Crystal, Symmetry, Case, Method, Remark, Result, measured
monoclinic V2Fe3Co4, C2/m, -, r2SCAN, -, number of electrons in occupied 3d states per V atom 4.0; mean energy of the filled vanadium 3d states measured from the Fermi level -2.50 eV; number of electrons in occupied 3d states per Fe atom 6.7; mean energy of the filled iron 3d states measured from the Fermi level -3.18 eV; number of electrons in occupied 3d states per Co atom 7.7; mean energy of the filled cobalt 3d states measured from the Fermi level -3.12 eV, -
trigonal PtTe3(0001) surface, P-3m1, -, r2SCAN+rVV10, -, surface energy γ 0.26 J m⁻², -
tetragonal Y2O2Te (yttrium oxytelluride), I4/mmm, (110)-plane biaxial strain: +2%, HSE06+BSE, -, exciton binding energy (lowest direct state) 0.316 eV; energy of the first bright exciton 2.530 eV, -
monoclinic Ti2TeSe6, C2/m, electron transport, r2SCAN + SOC, "The undoped crystal's own electrons and holes change the coefficient by 10 μV/K or more up to 10¹⁹ per cm³ at 300 K, up to 10²⁰ at 600 K and up to 10²¹ at 900 K, and the second set's often at heavier doping and lower temperature too. Those values, of which some even have their sign reversed, hang on the gap, and on giving electrons and holes the same relaxation time. r2SCAN usually makes a gap too narrow. HSE06 gives these bands a gap of 0.38 eV", S at carrier concentration 1e+18 cm⁻³ and T = 900 K 15 uV/K; S at carrier concentration 1e+19 cm⁻³ and T = 900 K 9 uV/K; S at carrier concentration 1e+20 cm⁻³ and T = 900 K -53 uV/K; S at carrier concentration 1e+21 cm⁻³ and T = 900 K -158 uV/K, -
orthorhombic Mn7SbO8(AsO4), Imma, -, r2SCAN+U shifted to the HSE06 gap, -, static refractive index n(0) 1.94; clamped-ion dielectric permittivity ε(∞) 3.77; real refractive index (589 nm) 2.00; birefringence Δn at long wavelengths 0.016; birefringence at 589 nm 0.015; optical absorption edge at 1 μm⁻¹ (direct transitions only) 3.11 eV, "refractive index 1.95 (manganostibite, at 589 nm, single value)"
SrZrPt, P4/nmm, -, r2SCAN, -, enthalpy of formation -0.79 eV atom⁻¹, -
tetragonal CaSi2 (calcium disilicide), I41/amd, "Cd replacing Ca (Cd_Ca), site fraction 1/18", PBEsol, -, DOS within ~0.4 eV of EF 0.301 states/eV per atom, -
cubic GdRhTe, F-43m, -, r2SCAN, -, enthalpy of formation -1.21 eV atom⁻¹, -
monoclinic Mg2SnPb3As4, Pm, -, MACE-MPA-0 (machine-learned potential), -, polycrystalline shear modulus in the Voigt-Reuss-Hill approximation 14.87 GPa; Hill Young's modulus EH 38.59 GPa; ω_max(Γ) of the simulation cell 179.4 cm⁻¹; alloy formation enthalpy from the R-3m parent compounds MgSn2As2 and MgPb2As2 2.961 meV per atom; Voigt-Reuss-Hill Poisson ratio ν_VRH 0.297; isotropic aggregate VP 2.754 km s⁻¹, -
hexagonal ordered W0.25Mo0.75S2(0001) surface, P-6m2, "top layer S, then Mo, S, S, Mo, S, S and W and, on the other side, top layer S, then Mo, S, S and W", r2SCAN+rVV10, -, average surface formation energy 0.20 J m⁻²; E_cleav 24.7 meV/Å²; tensile surface stress averaged over both faces and all in-plane directions 0.0 N/m, -
orthorhombic Mn3O2F4, Pmn21, -, r2SCAN+U, -, Vzz(O) -10.3 ×10²¹ V/m²; η of the EFG at O 0.34; absolute value of eQV_zz/h at the oxygen nucleus 6.39 MHz; highest O NQR frequency 1.87 MHz, -
rhombohedral Al6Si5, R-3c, -, MACE-MPA-0 (machine-learned potential), -, enthalpy of formation 0.15 eV atom⁻¹, -
RaPb3Br8, Pm-3m, -, r2SCAN+rVV10, -, V/N 34.5 Å³ per atom, -
AuFeIBr3, P1, -, SevenNet-l3i5+D3(BJ) (machine-learned potential), doubtful: it relaxed to a cell whose proportions differ from the given one's by over 8%, enthalpy of formation -0.48 eV atom⁻¹, -
monoclinic Cs2Sm2ZrS6, C2/m, -, HSE06, 4f levels left out, theoretical energy band gap 2.81 eV, -
orthorhombic ErPdGa2, Cmcm, -, r2SCAN, -, elastic constant C11 193 GPa; elastic constant C12 69.0 GPa; elastic constant C13 98.6 GPa; elastic constant C22 195 GPa; elastic constant C23 65.1 GPa; elastic constant C33 155 GPa, -